antifluorite Mg2Sn (space group Fm-3m); r2SCAN meta-GGA; Raman shift Δν̃ of the most intense peak 225 cm-1; average ion-clamped dielectric constant 15.19 [experimental value: electronic permittivity = 15.5]
GeAsP (space group P21); r2SCAN+rVV10 and r2SCAN; Raman shift Δν̃ of the most intense peak 216 cm-1; percentage contribution of the strongest mode to the total integrated Raman intensity 35; Raman efficiency (strongest line) 22000 ×10⁻⁹ per cm per sr; total Raman scattering efficiency S 63000 ×10⁻⁹ per cm per sr; average ion-clamped dielectric constant 12.08
Ga3O3(PO4) (space group R3m); r2SCAN meta-GGA; Raman shift Δν̃ of the most intense peak 365 cm-1; percentage contribution of the strongest mode to the total integrated Raman intensity 16; Raman efficiency (strongest line) 12 ×10⁻⁹ per cm per sr; total Raman scattering efficiency S 75 ×10⁻⁹ per cm per sr; average ion-clamped dielectric constant 3.21
rhombohedral O12TeY6 (space group R-3); r2SCAN meta-GGA; Raman shift Δν̃ of the most intense peak 702 cm-1; percentage contribution of the strongest mode to the total integrated Raman intensity 39; Raman efficiency (strongest line) 180 ×10⁻⁹ per cm per sr; total Raman scattering efficiency S 470 ×10⁻⁹ per cm per sr; average ion-clamped dielectric constant 3.86
orthorhombic K2SrCdSb2 (potassium strontium cadmium antimonide) (space group Pmc2_1); r2SCAN+rVV10 and r2SCAN; Raman shift Δν̃ of the most intense peak 78 cm-1; percentage contribution of the strongest mode to the total integrated Raman intensity 14; Raman efficiency (strongest line) 1000 ×10⁻⁹ per cm per sr; total Raman scattering efficiency S 7300 ×10⁻⁹ per cm per sr; average ion-clamped dielectric constant 8.62
19H-SiC (space group P3m1); r2SCAN meta-GGA; Raman shift Δν̃ of the most intense peak 788 cm-1; percentage contribution of the strongest mode to the total integrated Raman intensity 34; Raman efficiency (strongest line) 53 ×10⁻⁹ per cm per sr; total Raman scattering efficiency S 150 ×10⁻⁹ per cm per sr; average ion-clamped dielectric constant 6.62 [experimental value: SiC (phase not stated): electronic permittivity = 6.7 (table mostly at 300 K)]
Sr4HfO6 (space group R-3c); r2SCAN meta-GGA; Raman shift Δν̃ of the most intense peak 627 cm-1; percentage contribution of the strongest mode to the total integrated Raman intensity 23; Raman efficiency (strongest line) 18 ×10⁻⁹ per cm per sr; total Raman scattering efficiency S 77 ×10⁻⁹ per cm per sr; average ion-clamped dielectric constant 3.69
cubic MgCd3Se4 (magnesium cadmium selenide) (space group P-43m); r2SCAN+rVV10 and r2SCAN; Raman shift Δν̃ of the most intense peak 55 cm-1; percentage contribution of the strongest mode to the total integrated Raman intensity 87; Raman efficiency (strongest line) 510 ×10⁻⁹ per cm per sr; total Raman scattering efficiency S 580 ×10⁻⁹ per cm per sr; average ion-clamped dielectric constant 5.74